Formula & Symmetry & Case & Functional & Remark & Result \\
\hline
BaZnIn$_3$ & No. 107 & neutral Ba-site vacancy, 25-atom supercell, elemental reference states & LDA & doubtful: it includes the strain energy of another functional's geometry & formation energy 3.74 eV \\
Ba$_2$GaGeN & No. 11 & electron carriers & HSE06+SOC & - & highest power factor over relaxation time (300 K) 7.9 ×10¹⁰ W/(m K² s); highest power factor over relaxation time (600 K) 21 ×10¹⁰ W/(m K² s); highest power factor over relaxation time (900 K) 35 ×10¹⁰ W/(m K² s) \\